Simulation summary

formula & space group & method & stiffness matrix element C$_{44}$ [GPa] & stiffness matrix element C$_{55}$ [GPa] & stiffness matrix element C$_{66}$ [GPa] & stiffness matrix element C$_{15}$ [GPa] & stiffness matrix element C$_{25}$ [GPa] & stiffness matrix element C$_{35}$ [GPa] \\
\hline
ordered MgTe$_{0.5}$Se$_{0.5}$ & #8 & r2SCAN+rVV10 and r2SCAN & 19.4 & 15.9 & 11.4 & 2.1 & 5.0 & -8.1 \\